tetragonal ordered Cd0.8Hg0.2Te in I-4m2 by r2SCAN -> cell volume (20 atoms) 706.3 Å³
rhombohedral TiBe2Zn in R-3m by PBEsol -> cell volume (hexagonal axes, 36 atoms) 412.9 Å³, volume per atom 11.47 Å³
Cs3AuI2 in Immm by r2SCAN+SOC -> cell volume 665.7 Å³, number of atoms in the cell 12
orthorhombic Ta5Nb in Pmm2 by PET-OMAD-S (machine-learned potential) -> cell volume (6 atoms) 107.7 Å³
orthorhombic NbCrCo in Amm2 by r2SCAN -> cell volume 320.4 Å³, number of formula units Z 8
tetragonal Tl2SnIBrCl2 in I4mm by r2SCAN+rVV10 -> cell volume (14 atoms) 500.4 Å³, volume per atom 35.74 Å³
orthorhombic Sr6AgIn in Fmmm by PBEsol (remark: doubtful: it relaxed to a cell whose proportions differ from the given one's by over 8%) -> cell volume (Z = 4) 1314 Å³
tetragonal PdNiSn4 in P4/mmm by mBEEF -> cell volume 126.8 Å³, number of atoms in the cell 6
tetragonal NiMn4O5 in I4/m by r2SCAN+U -> cell volume (Z = 2) 211.6 Å³, volume per atom 10.58 Å³
orthorhombic CdC2N4H8S2Br2 in Pnma by r2SCAN+rVV10 -> cell volume (76 atoms) 1002 Å³
delafossite CuRhO2 in R-3m by MACE-MPA-0+D3(BJ) (machine-learned potential) -> cell volume (hexagonal axes, Z = 3) 142.7 Å³
tetragonal Ti2AgCu in P4mm by PET-OMat-S (machine-learned potential) -> cell volume 62.99 Å³, number of atoms in the cell 4, volume per atom 15.75 Å³
hexagonal CeNiSn in P63/mmc by PET-OMat-S (machine-learned potential) -> cell volume (6 atoms) 132.4 Å³
Ba3Ca3TlBi2 in P-62m by r2SCAN+rVV10 -> cell volume (9 atoms) 343.3 Å³
monoclinic AlTaO4 in C2/c by SevenNet-0 (machine-learned potential) -> cell volume (Z = 4) 231.3 Å³
monoclinic Ag3Zn7 in C2/m by r2SCAN -> cell volume (20 atoms) 298.6 Å³